Simulation summary

compound & symmetry & method & result \\
\hline
KSrI$_3$ & Cmcm, no. 63 & DFT-r2SCAN & cell volume (20 atoms) 884.9 Å³ \\
Ge3Si2C & Cm & DFT-PBEsol & cell volume 455.1 Å³; number of atoms in the cell 24 \\
Na$_2$SeO$_4$ & Cmcm, no. 63 & DFT-PBEsol & cell volume 391.6 Å³; number of formula units Z 4; volume per atom 13.99 Å³ \\
BaAg$_3$Ge & I4mm, no. 107 & DFT-r2SCAN & cell volume (10 atoms) 239.1 Å³; volume per atom 23.91 Å³ \\
Li$_8$TiO$_6$ & P6$_3$cm, no. 185 & PET-MAD-S 1.6 (machine-learned potential) & cell volume 282.3 Å³; number of atoms in the cell 30 \\
Mg$_4$Se$_3$Te & Cm, no. 8 & DFT-PBEsol & cell volume 445.2 Å³; number of formula units Z 2; volume per atom 27.83 Å³ \\
Pt2CoNiGe2 & P-4m2 & DFT-PBEsol & cell volume (Z = 1) 79.84 Å³ \\
Ca$_4$SbBr$_5$ & C2/m, no. 12 & DFT-HSE06 & cell volume (Z = 2) 685.0 Å³ \\
Ta$_3$Ir$_4$Ti & P4/mmm, no. 123 & SOGGA & cell volume 122.0 Å³; number of atoms in the cell 8; volume per atom 15.25 Å³ \\
bcc Fe & Im-3m & DFT-r2SCAN & cell volume (2 atoms) 23.42 Å³ \\
Mg$_2$ZrAu$_4$Ge & P4/mmm, no. 123 & rVV10 & cell volume (8 atoms) 155.3 Å³ \\
Sc$_4$Al$_3$ & P6/mmm, no. 191 & DFT-HSE06 & cell volume 143.1 Å³; number of formula units Z 1 \\
U3IrPt2Sn3 & P-6 & DFT-PBE & cell volume (Z = 1) 197.7 Å³ \\
MoN & P63mc & vdW-DF & cell volume (4 atoms) 49.32 Å³ \\
CrF$_3$ & R$\bar{3}$c, no. 167 & DFT-r2SCAN & cell volume (hexagonal axes, Z = 6) 280.6 Å³ \\
beta-Cu$_2$HgI$_4$ & I$\bar{4}$2m, no. 121 & MACE-MPA-0 (machine-learned potential) & cell volume 495.3 Å³; number of atoms in the cell 14 \\
BeHgZnTe$_3$ & Imm2, no. 44 & DFT-r2SCAN & cell volume 343.1 Å³; number of atoms in the cell 12 \\
MgAg$_6$In$_2$ & P4$_2$/mnm, no. 136 & DFT-r2SCAN & cell volume 331.9 Å³; number of formula units Z 2 \\
chalcopyrite ZnGeP$_2$ & - & DFT-PBE & cell volume 328.0 Å³; number of atoms in the cell 16 \\
MgCdZnTe$_3$ & Cm, no. 8 & PET-OMat-S (machine-learned potential) & cell volume 400.5 Å³; number of atoms in the cell 12 \\
HoMn$_3$Sn$_2$ & P$\bar{6}$2m, no. 189 & DFT-PBE & cell volume 338.9 Å³; number of formula units Z 3 \\
Na$_3$YCl$_6$ & C2, no. 5 & r2SCAN+rVV10 & cell volume (Z = 2) 516.0 Å³ \\
LaOsSi$_3$ & I4mm, no. 107 & DFT-r2SCAN & cell volume 183.6 Å³; number of atoms in the cell 10 \\
V$_3$Fe$_3$Al$_2$ & R3m, no. 160 & DFT-r2SCAN & cell volume (hexagonal axes, 24 atoms) 289.9 Å³ \\
Cu3Au-type PtCu$_3$ & - & optB86b-vdW & cell volume 50.68 Å³; number of atoms in the cell 4; volume per atom 12.67 Å³ \\
GaSbSeTe2 & Imm2 & rev-vdW-DF2 & cell volume (Z = 4) 568.3 Å³ \\
Ga$_3$AlNAs$_3$ & Pmm2, no. 25 & DFT-PBEsol & cell volume 152.7 Å³; number of formula units Z 1 \\
ordered InTe0.25Se0.25S0.5 & Cm & rVV10 & cell volume (16 atoms) 498.7 Å³ \\
zircon-type CaCrO$_4$ & - & PET-OMAD-S (machine-learned potential) & cell volume 323.4 Å³; number of formula units Z 4; volume per atom 13.48 Å³ \\
PaRu$_3$ & Pm$\bar{3}$m, no. 221 & DFT-r2SCAN & cell volume 64.72 Å³; number of atoms in the cell 4 \\
AgAl2AsSe2 & I-4m2 & WC & cell volume (12 atoms) 290.8 Å³ \\
TlCuMnTe$_2$ & I$\bar{4}$m2, no. 119 & r2SCAN+rVV10 & cell volume 261.9 Å³; number of formula units Z 2; volume per atom 26.19 Å³ \\